Computed values

1. GeI$_6$MnRb$_2$ (space group P1): r2SCAN+U+rVV10 shifted to the HSE06 gap long-wavelength refractive index 2.04, electronic part of the relative permittivity (ε$_{el}$) 4.18, refractive index at 589 nm 2.16, long-wavelength birefringence 0.065, refractive-index anisotropy at 589 nm 0.112, Abbe value 11
2. Rb4CuHg3F12 (space group I4/mmm): r2SCAN shifted to the HSE06 gap long-wavelength refractive index 1.61, electronic part of the relative permittivity (ε$_{el}$) 2.60, refractive index at 589 nm 1.65, long-wavelength birefringence 0.023, refractive-index anisotropy at 589 nm 0.038, Abbe value 21
3. Al$_2$BaSe$_4$ (space group P4/nbm): r2SCAN+rVV10 shifted to the HSE06 gap long-wavelength refractive index 2.22, electronic part of the relative permittivity (ε$_{el}$) 4.92, refractive index at 589 nm 2.30, long-wavelength birefringence 0.069, refractive-index anisotropy at 589 nm 0.079, Abbe value 20
4. AsNSr$_3$ (space group C2/m): r2SCAN+rVV10 shifted to the HSE06 gap long-wavelength refractive index 2.81, electronic part of the relative permittivity (ε$_{el}$) 7.88, refractive index at 589 nm 3.27, long-wavelength birefringence 0.425, refractive-index anisotropy at 589 nm 0.542, optical absorption edge at 1 μm⁻¹ (direct transitions only) 1.26 eV
5. C$_9$H$_{14}$N$_2$O$_2$ (space group P$\bar{1}$): r2SCAN+rVV10 shifted to the HSE06 gap long-wavelength refractive index 1.63, electronic part of the relative permittivity (ε$_{el}$) 2.64, refractive index at 589 nm 1.64, long-wavelength birefringence 0.097, refractive-index anisotropy at 589 nm 0.106, Abbe value 57
6. ordered KBr$_{0.5}$Cl$_{0.5}$ (space group R$\bar{3}$m): r2SCAN+rVV10 shifted to the HSE06 gap long-wavelength refractive index 1.58, electronic part of the relative permittivity (ε$_{el}$) 2.50, refractive index at 589 nm 1.60, long-wavelength birefringence 0.001, refractive-index anisotropy at 589 nm 0.001, Abbe value 43
7. Na$_5$NpO$_4$ (space group C2/m): r2SCAN shifted to the HSE06 gap long-wavelength refractive index 2.49, electronic part of the relative permittivity (ε$_{el}$) 6.18, refractive index at 589 nm 1.62, long-wavelength birefringence 0.890, refractive-index anisotropy at 589 nm 0.712, optical absorption edge at 1 μm⁻¹ (direct transitions only) 0.67 eV
8. Cl$_9$Cr$_2$NaRb$_3$ (space group P$\bar{3}$m1): r2SCAN+U+rVV10 shifted to the HSE06 gap long-wavelength refractive index 2.60, electronic part of the relative permittivity (ε$_{el}$) 6.74, refractive index at 589 nm 1.50, long-wavelength birefringence 1.493, refractive-index anisotropy at 589 nm 0.969, optical absorption edge at 1 μm⁻¹ (direct transitions only) 0.52 eV
9. Cu$_2$S$_7$U$_3$ (space group P6$_3$): r2SCAN shifted to the HSE06 gap long-wavelength refractive index 3.31, electronic part of the relative permittivity (ε$_{el}$) 10.9, refractive index at 589 nm 3.29, long-wavelength birefringence 0.237, refractive-index anisotropy at 589 nm 0.254, optical absorption edge at 1 μm⁻¹ (direct transitions only) 1.37 eV
10. C$_{12}$H$_{12}$AgNO$_3$S (space group P2$_1$): r2SCAN+rVV10 shifted to the HSE06 gap long-wavelength refractive index 1.77, electronic part of the relative permittivity (ε$_{el}$) 3.12, refractive index at 589 nm 1.80, long-wavelength birefringence 0.235, refractive-index anisotropy at 589 nm 0.260, Abbe value 29
11. AlBa$_2$H$_7$ (space group C2/c): r2SCAN shifted to the HSE06 gap long-wavelength refractive index 1.96, electronic part of the relative permittivity (ε$_{el}$) 3.85, refractive index at 589 nm 2.03, long-wavelength birefringence 0.034, refractive-index anisotropy at 589 nm 0.041, Abbe value 19
12. Ba2NiWO6 (space group Fm-3m): r2SCAN+U shifted to the HSE06 gap long-wavelength refractive index 2.16, electronic part of the relative permittivity (ε$_{el}$) 4.67, refractive index at 589 nm 2.22, Abbe value 26, optical absorption edge at 1 μm⁻¹ (direct transitions only) 4.77 eV, calculated absorption onset energy minus bandgap 0.23 eV